DFT results

hexagonal Ti₃Ni₂Au₃ [P6̄2m] by r2SCAN meta-GGA → states at the Fermi level 0.65 per eV per atom